Calculated properties

| Crystal | Functional | Mean Fe spin magnetic moment including the spin polarization it induces [μB] |
|---|---|---|
| wurtz-stannite Cu2FeSiS4 | r²SCAN | 4 |